{"formula": "La4RuN", "sg": "C2/m", "xc": "r2SCAN+rVV10", "magnetization [T]": 0.058, "spin polarization ratio at the Fermi level [%]": -6}
{"formula": "CuMnZr6", "sg": "I4/mmm", "xc": "r2SCAN meta-GGA", "magnetization [T]": 0.16, "spin polarization ratio at the Fermi level [%]": -9}
{"formula": "PuNaRbBr6", "sg": "P-31c", "xc": "r2SCAN+rVV10", "magnetization [T]": 0.14}
{"formula": "Ga3FeSc8", "sg": "P63mc", "xc": "r2SCAN meta-GGA", "magnetization [T]": 0.024, "spin polarization ratio at the Fermi level [%]": -29}
{"formula": "PdCo2Ti", "sg": "P4/mmm", "xc": "r2SCAN meta-GGA", "magnetization [T]": 0.41, "spin polarization ratio at the Fermi level [%]": -86}
{"formula": "Fe3Ta", "sg": "R3m", "xc": "r2SCAN meta-GGA", "magnetization [T]": 1.46, "spin polarization ratio at the Fermi level [%]": 5}
{"formula": "Ir4CoLa2As3", "sg": "P-4m2", "xc": "r2SCAN meta-GGA", "magnetization [T]": 0.16, "spin polarization ratio at the Fermi level [%]": -24}
{"formula": "Rb3Y2TiTe6", "sg": "C2/m", "xc": "r2SCAN+rVV10", "magnetization [T]": 0.028}